DFT results

formula & symmetry & system & functional & remark & result \\
\hline
Ra$_2$Cu$_2$CmNbO$_8$ & P4/mmm, #123 & - & r2SCAN+U & - & field gradient Vzz (Ra) 6.91 ×10²¹ V/m²; field gradient's asymmetry (Ra) 0.00; field gradient Vzz (Cu) -10.9 ×10²¹ V/m²; field gradient's asymmetry (Cu) 0.01; quadrupole coupling size (Cu) 57.8 MHz; highest NQR line (Cu) 28.9 MHz \\
scandium carbodiimide (Sc$_2$(CN$_2$)$_3$) & R$\bar{3}$c, #167 & interstitial N & DD-RSH-CAM & - & transition level above valence band (+1/-1) 3.26 eV; transition level below conduction band (+1/-1) 2.72 eV; transition level above valence band (-1/-3) 4.00 eV; transition level below conduction band (-1/-3) 1.98 eV \\
Y6UO12 & R-3 & - & r2SCAN & - & strongest infrared line 338 cm-1; strongest infrared line's intensity 3793 km/mol; total infrared intensity 17317 km/mol; highest polar longitudinal frequency 670 cm-1 \\
NiAs-type BaO & P63/mmc & Ni on Ba's site & r2SCAN with HSE06 band edges & - & transition level below conduction band (+2/+1) 3.33 eV; transition level above valence band (+1/0) 1.27 eV; transition level below conduction band (+1/0) 2.54 eV; transition level above valence band (0/-1) 2.25 eV; transition level below conduction band (0/-1) 1.55 eV \\
orthorhombic BaSrZnP2 & Cmc21 & - & r2SCAN+rVV10 & - & volume 26.5 Å³ per atom \\
V$_8$Al$_2$YNaK$_2$Si$_{14}$O$_{46}$ & P1, #1 & - & r2SCAN+U+rVV10 & - & theoretical least direct gap 0.92 eV; theoretical band gap with spin-orbit coupling 0.64 eV \\
RhMoZrHf & F$\bar{4}$3m, #216 & - & PBEsol & - & lowest optical phonon at the zone centre (negative if imaginary) 157.8 cm⁻¹; electron-phonon coupling constant λ 0.415; electrons' mean free path at 300 K 7.890 nm \\
C$_7$H$_7$LaN$_2$O$_8$ & P$\bar{1}$, #2 & - & r2SCAN+rVV10 & - & electron mass (at 3° from a) 2.8 m_e; electron mass (at 14° from the normal to the ab plane) 12 m_e; electron mass (at 17° from b) 43 m_e \\
P-4m2 AlInAs2(100) [zincblende (110)] on I-42d CuInSe2(110) & - & - & HSE06 & not checked against measurements & valence offset (film less substrate) 0.16 eV; conduction offset (film less substrate) 0.84 eV \\
Ti$_2$MgSrO$_6$ & Fm$\bar{3}$m, #225 & - & WC & doubtful: it includes the strain energy of another functional's geometry & energy of mixing from SrTiO3 and MgTiO3 in the Pm-3m structure 5.892 meV/atom \\
Hg$_3$CsF$_9$ & P6/mmm, #191 & - & HSE06 & - & theoretical band gap 0.00 eV \\
Am$_8$Sb$_3$O$_8$ & C2/m, #12 & - & r2SCAN & - & nearest neighbours (Am–O) 2.24 Å; nearest neighbours (Am–Sb) 3.28 Å \\
tungsten sulfide selenide (WSeS) & P$\bar{6}$m2, #187 & (0001) surface plane, S termination above W, from the bulk band edges & HSE06 & - & surface ionization energy 5.36 eV \\
Au$_6$Ba$_2$GeSi & C2/m, #12 & - & r2SCAN & - & reflectance (450 nm) 51 %; reflectance (550 nm) 54 %; reflectance (633 nm) 59 %; reflectance (650 nm) 59 % \\
HS$_2$IO$_8$ & P2$_1$/c, #14 & - & r2SCAN+rVV10 & - & shear modulus 12.6 GPa; Young's modulus 31.4 GPa; Poisson ratio 0.25; density 3.26 g/cm³; hydrostatic bulk modulus 18.7 GPa; universal anisotropy index 1.9 \\
Cu$_2$Ni$_9$Fe & P4/mmm, #123 & - & r2SCAN & - & electrons per atom (filled shells, Fe 3d) 6.6; band centre from the Fermi level (filled shells, Fe 3d) -3.65 eV; electrons per atom (filled shells, Ni 3d) 8.8; band centre from the Fermi level (filled shells, Ni 3d) -2.15 eV; electrons per atom (filled shells, Cu 3d) 9.7; band centre from the Fermi level (filled shells, Cu 3d) -3.12 eV \\
cubic dirubidium hexafluoromanganate & - & - & r2SCAN+U & - & isochoric specific heat at 298 K 0.556 J/(g K) \\
NpIn$_2$Br$_4$Cl$_2$ & C2/m, #12 & - & r2SCAN+U & - & magnetisation 0.11 T \\
AgF2H & R-3m & -1% biaxial strain in the (0001) plane & PBEsol & - & theoretical band gap 1.41 eV \\
NaRbO & P4/nmm, #129 & n-type conduction & HSE06 + spin-orbit coupling & - & Seebeck coefficient at 900 K (doping 1e+18 per cm³) -499 μV/K; Seebeck coefficient at 900 K (doping 1e+19 per cm³) -304 μV/K; Seebeck coefficient at 900 K (doping 1e+20 per cm³) -129 μV/K \\
hexagonal Ti$_2$AlC(0001)/tetragonal Ga$_2$AsP(112) [zincblende (110)] interface & - & - & r2SCAN+rVV10 with HSE06 band edges & this method failed a lab check: a barrier's change between two metals on one substrate & electron barrier 0.86 eV; hole barrier 0.90 eV \\
ScZrN2 & P4/mmm & - & r2SCAN & - & volume 11.7 Å³ per atom \\
Co$_4$TaZr & F$\bar{4}$3m, #216 & - & PBEsol+DMFT & - & largest lasting moment of a d shell in the paramagnet 0.222 μB; largest instantaneous moment of a d shell 1.475 μB; mass enhancement of the quasiparticles 1.373 \\
paramontroseite VO2 & Pnma & La substituting for V, 1 in 8 & r2SCAN & - & density of states within about 0.4 eV of the Fermi level 0.195 states/eV per atom; spin polarisation near the Fermi level 96.56 %; net spin moment of the cell 6 μB; largest spin moment on one atom 1.382 μB \\
α-AlCaBaF$_7$ & - & - & r2SCAN & - & rms displacement along one axis at 298 K (Ba) 0.095 Å; rms displacement along one axis at 298 K (Ca) 0.086 Å; rms displacement along one axis at 298 K (Al) 0.081 Å; rms displacement along one axis at 298 K (F) 0.111 Å \\
Ga$_2$Ru$_2$Ca$_2$C & C2/m, #12 & - & r2SCAN & - & formation energy -0.43 eV per atom \\
FeLi$_2$O$_3$ & C2/m, #12 & - & r2SCAN+U & - & hole mass (at 10° from [10−1]) 1.8 m_e; hole mass (along b) 11 m_e; hole mass (at 10° from [101]) 12 m_e \\
Cs2AgCeBr6 & Fm-3m & - & r2SCAN+U & - & energy above hull 6 meV/atom; density 4.37 g/cm³ \\
BaGeSiS4 & P21/m & Fe on Ge's site, in the growth that favours it most & r2SCAN+rVV10 with HSE06 band edges & - & formation energy with Fermi level at valence band top (charge +2) 0.47 eV; formation energy with Fermi level at valence band top (charge +1) -0.13 eV; formation energy with Fermi level at valence band top (charge 0) 0.81 eV; formation energy with Fermi level at valence band top (charge -1) 3.46 eV; formation energy with Fermi level at valence band top (charge -3) 9.63 eV \\
Sc$_{0.25}$Ga$_{0.75}$TaO$_4$ & P2/c, #13 & randomly mixed alloy & HSE06 & - & theoretical band gap 5.21 eV \\
Ru$_2$Sr$_2$Si$_2$C & C2/m, #12 & - & r2SCAN & - & resistivity times mean free path along worst axis 53.9 ×10⁻¹⁶ Ω m² \\
hexagonal tripotassium bismuthide & P6$_3$cm, #185 & - & r2SCAN+rVV10 & - & mean electron effective mass 0.12 electron masses \\